First-principles data

Crystal; Symmetry; Case; Theory; Result
YCuOSe(101) slab; P4/nmm, #129; top layer Se, then CuO, from the bulk band edges; DFT (r2SCAN); surface electron affinity 3.20 eV
ZnIn2GeN4; Pc; -; DFT (r2SCAN); energy of formation -0.20 eV/atom